DFT results

Q: What does PET-OMat-S (machine-learned potential) give for In2NAs [P-4m2, No. 115]?
A: The unit-cell volume (Z = 1) is 88.51 Å³.

Q: What does MACE-MPA-0 (machine-learned potential) give for GeSiC2 [P-4m2, No. 115]?
A: The volume of the unit cell is 45.73 Å³ and the number of formula units Z is 1.

Task: estimate the r²SCAN result for ZrFe6Al6 [Immm].
Answer: conventional cell volume (26 atoms) 356.5 Å³

Q: What does SevenNet-l3i5 (machine-learned potential) give for Ba2SnZrO6 [P4/mmm, No. 123]?
A: The cell volume is 150.4 Å³, the number of atoms in the cell is 10 and the volume per atom is 15.04 Å³.

Task: estimate the HSE06 result for Ag2CdZrTe4 [I-42m, No. 121].
Answer: volume of the conventional unit cell (16 atoms) 547.8 Å³

Q: What does revTPSS give for TmPtAs [P-6m2, No. 187]?
A: The cell volume (3 atoms) is 57.24 Å³.

Q: What does PBEsol give for In3GaTeS3 [Pm, No. 6]?
A: The volume of the unit cell is 194.8 Å³, the number of formula units Z is 1 and the volume per atom is 24.35 Å³.

Q: What does r²SCAN give for CdZn2Ge3As2P4 [I-42d, No. 122]?
A: The unit-cell volume (48 atoms) is 1037 Å³.

Task: estimate the r²SCAN result for Zr6PtPd [Pm-3, No. 200].
Answer: unit cell volume (Z = 1) 162.6 Å³

Q: What does PBEsol give for PtCu [P-6m2, No. 187]?
A: The unit cell volume (Z = 1) is 26.90 Å³.

Task: estimate the PBEsol result for Sr2W3O8 [C2/m, No. 12].
Answer: cell volume (26 atoms) 342.9 Å³ and volume per atom 13.19 Å³

Q: What does PBE give for ScInGa2S6 [P-3m1, No. 164]?
A: The unit cell volume (10 atoms) is 214.6 Å³.

Task: estimate the r²SCAN result for ZrCo2SiC [Cmcm, No. 63].
Answer: unit-cell volume 240.4 Å³ and number of formula units Z 4

Q: What does PBEsol give for Na2HOCl [P21/m, No. 11]?
A: The unit-cell volume (10 atoms) is 150.2 Å³.

Task: estimate the rigid-ion Morse (force field) result for Mg3ZnO4 [C2/m, No. 12].
Answer: cell volume V (16 atoms) 150.5 Å³ and volume per atom 9.407 Å³

Task: estimate the r²SCAN result for TlReO4 [Pnma, No. 62].
Answer: conventional cell volume 443.0 Å³ and number of formula units Z 4